[DFT-r2SCAN] La2Pd5Cu5 (Pmmm): energy above hull = 9 meV/atom, cohesive energy = 4.49 eV/atom, states at Fermi level = 0.31 per eV per atom, unenhanced Sommerfeld coefficient = 8.6 mJ/(mol K²), density = 9.24 g/cm³
[PBEsol+DMFT] PtNi6Cu (P4/mmm): electronic heat capacity coefficient γ = 98.88 mJ/(mol K²)